r2SCAN meta-GGA gives Ca4Au3In (space group Pmm2) a width of the energy range where the principal components of Re ε differ in sign of 0.00 eV and an avg. Im ε_inter for λ from 800 to 2500 nm of 33.
r2SCAN meta-GGA predicts that HfZr2Se4 (space group C2/m) has a width of the energy range where the principal components of Re ε differ in sign of 0.06 eV and an avg. Im ε_inter for λ from 800 to 2500 nm of 21.
r2SCAN meta-GGA gives Ca2Ir4ZnGa3 (space group P-4m2) a width of the energy range where the principal components of Re ε differ in sign of 0.00 eV and an avg. Im ε_inter for λ from 800 to 2500 nm of 39.
r2SCAN meta-GGA gives ScTi2NiCu2Al3 (space group Amm2) a width of the energy range where the principal components of Re ε differ in sign of 0.00 eV and an avg. Im ε_inter for λ from 800 to 2500 nm of 39.
r2SCAN meta-GGA predicts that La5Au (space group P4/mmm) has a width of the energy range where the principal components of Re ε differ in sign of 0.00 eV and an avg. Im ε_inter for λ from 800 to 2500 nm of 45.
r²SCAN+rVV10 predicts that CaGaBi2 (space group P4/nmm) has a width of the energy range where the principal components of Re ε differ in sign of 0.29 eV and an avg. Im ε_inter for λ from 800 to 2500 nm of 21.
r2SCAN meta-GGA gives Pd8SbAs2 (space group C2/m) a width of the energy range where the principal components of Re ε differ in sign of 0.00 eV and an avg. Im ε_inter for λ from 800 to 2500 nm of 35.
r2SCAN meta-GGA predicts that IrAgGa4 (space group Cmmm) has a width of the energy range where the principal components of Re ε differ in sign of 0.00 eV and an avg. Im ε_inter for λ from 800 to 2500 nm of 23.
r2SCAN meta-GGA predicts that Sr2NiGa2 (space group C2/m) has a width of the energy range where the principal components of Re ε differ in sign of 0.00 eV and an avg. Im ε_inter for λ from 800 to 2500 nm of 32.
r2SCAN meta-GGA predicts that NdPd2Si (space group Pnma) has a width of the energy range where the principal components of Re ε differ in sign of 0.00 eV and an avg. Im ε_inter for λ from 800 to 2500 nm of 32.
r²SCAN+rVV10 gives Sr2PtBiN (space group P4/mmm) a width of the energy range where the principal components of Re ε differ in sign of 2.08 eV and an avg. Im ε_inter for λ from 800 to 2500 nm of 4.8.
r2SCAN meta-GGA gives PtZn5 (space group P-62m) a width of the energy range where the principal components of Re ε differ in sign of 0.00 eV and an avg. Im ε_inter for λ from 800 to 2500 nm of 33.
r2SCAN meta-GGA predicts that Sc2Mg2Rh (space group I4/mmm) has a width of the energy range where the principal components of Re ε differ in sign of 0.00 eV and an avg. Im ε_inter for λ from 800 to 2500 nm of 36.
r2SCAN meta-GGA predicts that ScVFe2 (space group P4/mmm) has a width of the energy range where the principal components of Re ε differ in sign of 0.00 eV and an avg. Im ε_inter for λ from 800 to 2500 nm of 32.
r2SCAN meta-GGA gives Sc2HfGa (space group P4/mmm) a width of the energy range where the principal components of Re ε differ in sign of 0.00 eV and an avg. Im ε_inter for λ from 800 to 2500 nm of 33.
r2SCAN meta-GGA predicts that ScZr2Zn6 (space group P6/mmm) has a width of the energy range where the principal components of Re ε differ in sign of 0.00 eV and an avg. Im ε_inter for λ from 800 to 2500 nm of 26.
r2SCAN meta-GGA gives Mg5Au4Ge (space group P4/mmm) a width of the energy range where the principal components of Re ε differ in sign of 0.00 eV and an avg. Im ε_inter for λ from 800 to 2500 nm of 40.
r²SCAN+rVV10 predicts that La6P2TeSe3 (space group C2/m) has a width of the energy range where the principal components of Re ε differ in sign of 0.00 eV and an avg. Im ε_inter for λ from 800 to 2500 nm of 8.5.
r2SCAN meta-GGA predicts that MgZn3Al (space group P21/m) has a width of the energy range where the principal components of Re ε differ in sign of 0.00 eV and an avg. Im ε_inter for λ from 800 to 2500 nm of 69.
r2SCAN meta-GGA gives Sr2Au3Sb (space group Fmmm) a width of the energy range where the principal components of Re ε differ in sign of 0.15 eV and an avg. Im ε_inter for λ from 800 to 2500 nm of 21.
r2SCAN meta-GGA gives La2Ir3GaAl4 (space group P-4m2) a width of the energy range where the principal components of Re ε differ in sign of 0.00 eV and an avg. Im ε_inter for λ from 800 to 2500 nm of 37.
r2SCAN meta-GGA predicts that Y3Mg3IrCuGa (space group P-6) has a width of the energy range where the principal components of Re ε differ in sign of 0.00 eV and an avg. Im ε_inter for λ from 800 to 2500 nm of 40.
r2SCAN meta-GGA gives ZrPtAg (space group I4mm) a width of the energy range where the principal components of Re ε differ in sign of 0.00 eV and an avg. Im ε_inter for λ from 800 to 2500 nm of 9.3.
r2SCAN meta-GGA predicts that CaMgGa2Al2 (space group P-3m1) has a width of the energy range where the principal components of Re ε differ in sign of 0.00 eV and an avg. Im ε_inter for λ from 800 to 2500 nm of 25.